Computed values

Compound & Space group & Functional & Result \\
\hline
Hg4ZnSe2Te3 & Imm2 & r²SCAN & volume of the unit cell 630.8 Å³; number of formula units Z 2 \\
BAlAsSb & Pm & GGA-PBE & volume of the conventional unit cell 170.2 Å³; number of formula units Z 2; volume per atom 21.28 Å³ \\
Sn3GeSi & R3m & MACE-MPA-0 (machine-learned potential) & conventional cell volume (hexagonal axes) 882.5 Å³; number of formula units Z 6 \\
Si3Ge & P-4m2 & WC & volume of the conventional unit cell 82.95 Å³; number of atoms in the cell 4; volume per atom 20.74 Å³ \\
Li4RhOsO6 & C2 & r²SCAN & volume of the unit cell (24 atoms) 216.7 Å³; volume per atom 9.030 Å³ \\
K2PdC2 & P-3m1 & r²SCAN & volume of the conventional unit cell 119.1 Å³; number of atoms in the cell 5 \\
Cu8Co & I4/mmm & HSE & volume of the conventional unit cell (18 atoms) 217.3 Å³ \\
LiCuIn2S4 & I-4 & HSE & cell volume 353.6 Å³; number of formula units Z 2 \\